Calculated properties

Compound, Symmetry, Method, Conventional cell volume (12 atoms) [Å³]
half-Heusler CuMgSb, F-43m, AM05, 239.2